Simulation summary

According to anisotropic Eliashberg theory in r2SCAN, intermetallic Hf2Zr3Pt3 in #193 has a superconducting temperature by anisotropic Eliashberg theory in r2SCAN of 4.0 K. At the anisotropic Eliashberg theory in r2SCAN level, Hf2AlC MAX phase in P63/mmc shows a superconducting temperature by anisotropic Eliashberg theory in r2SCAN of 0.0 K.